Ba2FeS4 [Pnma] | r²SCAN+rVV10 | magnetization M 0.00 Bohr magnetons per atom